At the MACE-MPA-0 (machine-learned potential) level, Ni6InSb (nickel indium antimonide) [P-6m2, #187] shows a VRH shear modulus G of 63.17 GPa, an E_VRH of 167.3 GPa, a highest zone-center phonon frequency of the computed cell of 233.7 cm^-1, an excess enthalpy over a mechanical mixture of P63/mmc Ni3In and P63/mmc Ni3Sb of -12.53 meV atom⁻¹, a Hill-averaged Poisson ratio of 0.325 and an aggregate compressional wave velocity V_P of 5.071 km/s.
At the DFT-PBEsol level, CuInSTe [I212121, #24] shows a VRH shear modulus G of 22.23 GPa, an E_VRH of 59.47 GPa, a Hill-averaged Poisson ratio of 0.338, an aggregate compressional wave velocity V_P of 4.014 km/s, a polycrystalline shear wave velocity of 1.986 km/s and a Debye temperature (elastic) of 227.3 K.
At the DFT-PBEsol level, ordered Cd0.5Hg0.25Zn0.25Se [Cm, #8] shows a VRH shear modulus G of 17.38 GPa, an E_VRH of 47.12 GPa, a Hill-averaged Poisson ratio of 0.356, an aggregate compressional wave velocity V_P of 3.519 km/s, a polycrystalline shear wave velocity of 1.666 km/s and a Debye temperature (elastic) of 186.6 K.
According to Stillinger-Weber (force field), ordered Cd0.25Zn0.75Se0.75Te0.25 [P3m1, #156] has a VRH shear modulus G of 28.41 GPa, an E_VRH of 74.68 GPa, an elastic modulus C11 of 121.2 GPa, an elastic modulus C12 of 55.38 GPa, an elastic modulus C13 of 40.94 GPa and an elastic modulus C33 of 95.02 GPa.
According to PET-OMat-S (machine-learned potential), GaAl5P5N [P3m1] has a VRH shear modulus G of 42.36 GPa, an E_VRH of 109.4 GPa, an elastic modulus C11 of 140.9 GPa, an elastic modulus C12 of 66.83 GPa, an elastic modulus C13 of 46.00 GPa and an elastic modulus C33 of 189.7 GPa.
At the DFT-PBEsol level, PbTe (lead telluride) [P63/mmc, #194] shows a VRH shear modulus G of 20.03 GPa, an E_VRH of 52.01 GPa, an elastic modulus C11 of 54.25 GPa, an elastic modulus C12 of 30.71 GPa, an elastic modulus C13 of 37.71 GPa and an elastic modulus C33 of 75.26 GPa. Measurements on PbTe (Fm-3m) find a shear modulus of 21.1 GPa (300 K, from measured sound speeds, ultrasonic pulse-echo) and a Young's modulus of 54.1 GPa (300 K, from measured sound speeds, ultrasonic pulse-echo).
At the PET-OMat-S (machine-learned potential) level, ordered Ta0.5Nb0.5CrCo [Imm2, #44] shows a VRH shear modulus G of 85.04 GPa, an E_VRH of 224.8 GPa, a Hill-averaged Poisson ratio of 0.322, an aggregate compressional wave velocity V_P of 5.595 km/s, a polycrystalline shear wave velocity of 2.867 km/s and a Debye temperature (elastic) of 403.9 K.
At the PET-OMat-S (machine-learned potential) level, PtCuZn3 [C2/c] shows a VRH shear modulus G of 34.26 GPa, an E_VRH of 94.08 GPa, a Hill-averaged Poisson ratio of 0.373, an aggregate compressional wave velocity V_P of 3.963 km/s, a polycrystalline shear wave velocity of 1.783 km/s and a Debye temperature (elastic) of 248.3 K.
According to PET-MAD-S 1.6 (machine-learned potential), HfZn3AlGa2 [C2/c] has a VRH shear modulus G of 47.65 GPa, an E_VRH of 120.6 GPa, a highest zone-center phonon frequency of the computed cell of 316.0 cm^-1, an energy relative to the C2/m ordering with 67% unlike pairs of 0.450 meV atom⁻¹, a Hill-averaged Poisson ratio of 0.265 and an aggregate compressional wave velocity V_P of 4.548 km/s.
At the PET-MAD-S 1.6 (machine-learned potential) level, MgSc3Pt2 intermetallic [P4/mmm, #123] shows a VRH shear modulus G of 35.40 GPa, an E_VRH of 92.98 GPa, an elastic modulus C11 of 128.9 GPa, an elastic modulus C12 of 82.98 GPa, an elastic modulus C13 of 66.14 GPa and an elastic modulus C33 of 87.25 GPa.
At the MACE-MPA-0 (machine-learned potential) level, LiAgPb2I6 (lithium silver lead iodide) [R3, #146] shows a VRH shear modulus G of 2.26 GPa, an E_VRH of 6.49 GPa, an elastic modulus C11 of 23.09 GPa, an elastic modulus C12 of 15.35 GPa, an elastic modulus C13 of 13.61 GPa and an elastic modulus C33 of 22.15 GPa.
According to DFT-PBEsol, Sc4GeO8 [C2/m, #12] has a VRH shear modulus G of 55.73 GPa, an E_VRH of 146.5 GPa, a Hill-averaged Poisson ratio of 0.314, an aggregate compressional wave velocity V_P of 7.081 km/s and a polycrystalline shear wave velocity of 3.684 km/s.
At the SevenNet-0 (machine-learned potential) level, Rb5H4Cl [Immm, #71] shows a VRH shear modulus G of 7.35 GPa, an E_VRH of 18.64 GPa, a Hill-averaged Poisson ratio of 0.268, an aggregate compressional wave velocity V_P of 3.042 km/s, a polycrystalline shear wave velocity of 1.712 km/s and a Debye temperature (elastic) of 180.7 K.
At the SevenNet-0 (machine-learned potential) level, NaAu3GeTe4 [P-43m] shows a VRH shear modulus G of 3.40 GPa, an E_VRH of 9.80 GPa, an elastic modulus C11 of 33.66 GPa, an elastic modulus C12 of 25.28 GPa, an elastic modulus C44 of 2.95 GPa and a Hill-averaged Poisson ratio of 0.442.
According to SevenNet-0+D3(BJ) (machine-learned potential), SrAgBiS3 (strontium silver bismuth sulfide) [P21/m, #11] has a VRH shear modulus G of 19.27 GPa, an E_VRH of 51.02 GPa, a highest zone-center phonon frequency of the computed cell of 271.9 cm^-1, a Hill-averaged Poisson ratio of 0.324, an aggregate compressional wave velocity V_P of 3.570 km/s and a polycrystalline shear wave velocity of 1.821 km/s.
At the Stillinger-Weber (force field) level, ordered CdS0.5Se0.25Te0.25 [I-42m, #121] shows a VRH shear modulus G of 31.55 GPa, an E_VRH of 79.22 GPa, an elastic modulus C11 of 88.49 GPa, an elastic modulus C12 of 36.32 GPa, an elastic modulus C13 of 37.10 GPa and an elastic modulus C33 of 88.20 GPa.